At the PET-OMat-S (machine-learned potential) level, NaScF4 [P-6] shows a volume of the unit cell (Z = 3) of 198.6 Å³.
According to PBE+SOC, CsCl-type thallium chloride has a volume of the unit cell of 58.89 Å³ and a number of atoms in the cell of 2.
At the Stillinger-Weber (force field) level, wurtzite ZnTe [P63mc] shows a volume of the unit cell of 113.5 Å³ and a number of atoms in the cell of 4.
At the r2SCAN level, Fe3O4F [Cc] shows a volume of the unit cell (Z = 4) of 329.9 Å³.
According to r2SCAN, CaP4O11 [Cmce] has a volume of the unit cell (Z = 8) of 1969 Å³.
According to EAM (force field), L12 Fe3Pt [Pm-3m] has a volume of the unit cell (4 atoms) of 47.73 Å³ and a volume per atom of 11.93 Å³.
At the PBEsol level, monoclinic Ti₄Si₃Ge [P2/m] shows a volume of the unit cell of 117.5 Å³ and a number of formula units Z of 1.
At the PBE level, trigonal RuCoNiSi₆ [P3m1] shows a volume of the unit cell of 123.8 Å³, a number of atoms in the cell of 9 and a volume per atom of 13.75 Å³.